* Hg2 P4 Si1 Sn1 (space group I-4, tetragonal): r2SCAN (remark: signs depend on the cell's orientation) second-harmonic coefficient (d14) 196 pm/V, second-harmonic coefficient (d31) -42.0 pm/V
* calcium indium oxide (Ca2In2O5) (space group Ima2, orthorhombic): r2SCAN (remark: signs depend on the cell's orientation) second-harmonic coefficient (d31) -2.16 pm/V, second-harmonic coefficient (d33) 1.40 pm/V, second-harmonic coefficient (d32) -0.25 pm/V